formula	symmetry	system	method	result	observed
cubic AlFeRu₂	Fm3̄m	double counting: fixed, kelvin: 600	r2SCAN+DMFT at 600 K with a fixed double counting, paramagnetic	DMFT-calculated electronic gap of the paramagnet 0.0 eV	-
orthorhombic CoMnP₂	Pmn2₁	double counting: fixed, bands: r2scan, kelvin: 600	r2SCAN+DMFT at 600 K with a fixed double counting, paramagnetic	DMFT-calculated electronic gap of the paramagnet 0.0 eV; DMFT mass enhancement 1.48; electronic specific heat coefficient γ per formula unit from dynamical mean-field theory 4.8 mJ/(mol K²); long-lived local magnetic moment (DMFT) 0.46 μB; DMFT instantaneous local magnetic moment 1.89 μB	-
Co4Ni15Ge	P4/mmm	double counting: fixed, kelvin: 600	r2SCAN+DMFT at 600 K with a fixed double counting, paramagnetic	DMFT-calculated electronic gap of the paramagnet 0.0 eV; largest long-lived local moment of the paramagnet along a single axis from dynamical mean-field theory 1.09 μB; max. local √⟨m_z²⟩ (DMFT) 1.67 μB	-
cubic Al₁₆Fe₇Ti₆	Fm3̄m	-	PBEsol+DMFT at 600 K with a fixed double counting, paramagnetic	DMFT-calculated electronic gap of the paramagnet 0.0 eV; DMFT mass enhancement 1.57; electronic specific heat coefficient γ per formula unit from dynamical mean-field theory 129.3 mJ/(mol K²); max. local √⟨m_z²⟩ (DMFT) 1.79 μB; largest long-lived local moment of the paramagnet along a single axis from dynamical mean-field theory 0.62 μB	-
Ti2VO4	Fdd2	u: 7.0, double counting: following, bands: r2scan, kelvin: 600	r2SCAN+DMFT at 600 K with U = 7 eV, paramagnetic	DMFT-calculated electronic gap of the paramagnet 0.0 eV; largest long-lived local moment of the paramagnet along a single axis from dynamical mean-field theory 2.44 μB; max. local √⟨m_z²⟩ (DMFT) 2.66 μB	-
rhombohedral Be₂MnNb	R3̄m	j: 0.38, double counting: fixed, bands: r2scan, kelvin: 600	r2SCAN+DMFT at 600 K with J = 0.38 eV and a fixed double counting, paramagnetic	DMFT-calculated electronic gap of the paramagnet 0.0 eV; DMFT mass enhancement 1.30; electronic specific heat coefficient γ per formula unit from dynamical mean-field theory 11.3 mJ/(mol K²); largest long-lived local moment of the paramagnet along a single axis from dynamical mean-field theory 0.40 μB; max. local √⟨m_z²⟩ (DMFT) 1.80 μB	-
gamma′-AlNi₃	Pm3̄m	double counting: fixed, kelvin: 600	r2SCAN+DMFT at 600 K with a fixed double counting, paramagnetic	DMFT-calculated electronic gap of the paramagnet 0.0 eV	AlNi3 (Cu3Au type, Pm-3m): band gap = 0 eV (a metal, no gap)
tetragonal V₈La₄Ba₃KO₂₄	P4/mmm	double counting: following, bands: r2scan, kelvin: 600	r2SCAN+DMFT at 600 K, paramagnetic	DMFT-calculated electronic gap of the paramagnet 0.0 eV; largest long-lived local moment of the paramagnet along a single axis from dynamical mean-field theory 0.82 μB; max. local √⟨m_z²⟩ (DMFT) 1.69 μB	-
orthorhombic TaZrN₃	Ibca	double counting: following, bands: pbesol, kelvin: 600	PBEsol+DMFT at 600 K, paramagnetic	DMFT-calculated electronic gap of the paramagnet 1.8 eV; long-lived local magnetic moment (DMFT) 0.07 μB; DMFT instantaneous local magnetic moment 1.428 μB	-
MnPtAl	P63/mmc	-	PBEsol+DMFT at 600 K with a fixed double counting, paramagnetic	DMFT-calculated electronic gap of the paramagnet 0.0 eV; DMFT instantaneous local magnetic moment 3.77 μB; long-lived local magnetic moment (DMFT) 3.64 μB	-
monoclinic CoFeB₂	P2₁/m	double counting: fixed, bands: r2scan, kelvin: 600	r2SCAN+DMFT at 600 K with a fixed double counting, paramagnetic	DMFT-calculated electronic gap of the paramagnet 0.0 eV; largest long-lived local moment of the paramagnet along a single axis from dynamical mean-field theory 0.63 μB; max. local √⟨m_z²⟩ (DMFT) 1.80 μB	-
CaLa2Fe3Ru3Ge6	I-4m2	u: 5.3, j: 0.66, double counting: fixed, bands: r2scan, kelvin: 600	r2SCAN+DMFT at 600 K with U = 5.3 eV, J = 0.66 eV and a fixed double counting, paramagnetic	DMFT-calculated electronic gap of the paramagnet 0.0 eV; largest long-lived local moment of the paramagnet along a single axis from dynamical mean-field theory 1.09 μB; max. local √⟨m_z²⟩ (DMFT) 1.98 μB	-